compound & space group & case & theory & remark & result \\
\hline
Tb$_{10}$B$_2$Br$_{15}$ & P-1 & - & r2SCAN+rVV10 & metallic, and in good metals electrons carry most of the heat & B/G 1.57; longitudinal wave velocity 3.13 km/s; transverse elastic wave velocity v$_t$ 1.84 km/s; average speed of sound 2.03 km/s; characteristic Debye temperature Θ 200 K; amorphous limit of the lattice thermal conductivity 0.41 W m⁻¹ K⁻¹ \\
HfO$_2$–Bi$_2$O$_3$–SiO$_2$ glass (62.8 mol% HfO$_2$, 16.3 mol% Bi$_2$O$_3$, 20.9 mol% SiO$_2$) & - & - & r2SCAN+rVV10 & a learned potential made the glass; this method failed its lab check; its conductivities tend to be low & diffuson thermal conductivity (Allen-Feldman) at 300 K 0.644 W m⁻¹ K⁻¹; thermal diffusivity D at T = 300 K 0.284 mm²/s \\
BaRh$_2$Ge$_2$ & I4/mmm & - & r2SCAN & - & Ge 4p electron count per atom (filled states) 3.0; E$_F$-referenced center of mass of the occupied Ge 4p partial DOS -3.26 eV \\
CaCu2P2 & P4/nmm & - & r2SCAN & - & ε$_1$ at 633 nm 4.6; ε″(633 nm) 4.2 \\
CuUCl$_5$ & C2/c & - & r2SCAN+U & - & Cu–Cl nearest-neighbor distance 2.28 Å; U–Cl nearest-neighbor distance 2.61 Å \\
α-Ga$_4$GeO$_8$ & - & (001) surface plane, O-terminated, with Ga beneath & r2SCAN & - & energy of occupied surface states above the valence band maximum 1.28 eV; bulk CBM minus lowest unoccupied surface-state energy 0.18 eV; isotropic part of the surface stress tensor (positive for tension) 2.5 N/m \\
ordered In$_{0.2}$Al$_{0.8}$N & R-3m & - & r2SCAN & - & wavenumber of the lowest-lying optical phonon at the Brillouin zone centre (negative if imaginary) 121.7 cm⁻¹; direction-averaged lattice contribution to the thermal conductivity at 300 K 18.02 W m⁻¹ K⁻¹; κ$_{lat}$ ⊥ c at 300 K 21.02 W m⁻¹ K⁻¹; c-axis lattice thermal conductivity at 300 K 12.01 W m⁻¹ K⁻¹; Tr(κ$_L$)/3 at 300 K with zero isotopic mass variance 18.04 W m⁻¹ K⁻¹ \\
Ge$_2$VO$_6$ & C2/c & - & r2SCAN+U & - & hole effective mass along b 3.8 m0; effective mass of holes at 23° to the c-axis 9.5 m0; valence-band hole effective mass at an angle of 23° to the reciprocal axis a* 27 m0 \\
Li$_2$Co$_5$GeB$_2$ & P4/mbm & - & r2SCAN & - & formation enthalpy -0.1 eV per atom \\
MgAlF$_5$ & Immm & - & r2SCAN & - & magnetization M 0.0 Bohr magnetons per atom \\
BaMg10Zn2 & Fmmm & - & r2SCAN & - & formation enthalpy -0.1 eV per atom \\
Bi6ZrO8(PO4)2 & C2 & - & r2SCAN shifted to the HSE06 gap & - & n (λ = 589 nm, E at 11° to a) 2.15; refractive index at 589 nm for light polarized along b 2.20; refractive index at 54° from [001] at a wavelength of 589 nm 2.23 \\
Ba2Ru4Ge3As & Amm2 & 99Ru Mössbauer spectrum & r2SCAN & - & isomeric shift of ruthenium referred to Ru metal -0.52 mm/s; electric quadrupole interaction parameter eQV_zz for ruthenium 0.43 mm/s; electric field gradient (EFG) V$_{zz}$ at ruthenium nuclei 5.56 ×10²¹ V/m²; asymmetry parameter of the electric field gradient at Ru 0.02 \\
Rb$_2$AuSbBr$_6$ & P1 & - & r2SCAN+rVV10 & - & calculated energy gap 2.4 eV \\
Zr$_3$Ti$_2$Ga$_3$ & P6$_3$/mcm & dilute solid solution of sulfur & r2SCAN & it replaces Ga; with a chemical potential of -1.44 eV for the replaced atom & solution energy E$_{sol}$ (elemental solute reference) -3.53 eV \\
ordered Cs$_{1.5}$Na$_{0.5}$MoO$_4$ & P-3m1 & - & HSE06 & - & calculated smallest direct gap 6.12 eV; calculated band gap in the presence of spin-orbit coupling 6.08 eV \\